formula  space group  functional  maximum ρλ over the transport axes [×10⁻¹⁶ Ω m²]
YbAs$_{2}$O$_{6}$  P$\bar{3}$1m, No. 162  r²SCAN  116
Pd$_{6}$S  P$\bar{3}$1c, No. 163  r²SCAN  17.0